Computed values

triclinic Au1 Br6 Pb1 Tl2 in P-1, No. 2; r2SCAN+rVV10; net spin moment: 0.00 μ_B/atom
cubic Cu1 S4 Zr2 in Fd-3m, No. 227; r2SCAN+rVV10; net spin moment: 0.00 μ_B/atom
orthorhombic Cl2 Na1 O2 U1 in Amm2, No. 38; r2SCAN+U; net spin moment: 0.00 μ_B/atom
orthorhombic Cl4 Li2 V1 in Cmmm, No. 65; r2SCAN+U; net spin moment: 0.00 μ_B/atom
tetragonal Nd1 P2 Rh2 in P4/nmm, No. 129; DFT-r2SCAN (remark: 4f moments left out); net spin moment: 0.00 μ_B/atom
triclinic Cu1 Ge2 In2 N5 in P1, No. 1; DFT-r2SCAN; net spin moment: 0.00 μ_B/atom
Gd3BS6 in Cmc21; DFT-r2SCAN; net spin moment: 0.00 μ_B/atom
MnSnWO6 in P-31c; r2SCAN+U; net spin moment: 0.00 μ_B/atom
MgTi4O3 in R-3m; DFT-r2SCAN; net spin moment: 0.00 μ_B/atom
monoclinic manganese(II) metasilicate in P2_1/c, No. 14; r2SCAN+U; net spin moment: 0.00 μ_B/atom
tetragonal Os2 Ru1 Zr6 in I4/mmm, No. 139; revTPSS; net spin moment: 0.00 μ_B/atom
tetragonal Ba10 Mo10 O29 in P4/m, No. 83; DFT-r2SCAN; net spin moment: 0.00 μ_B/atom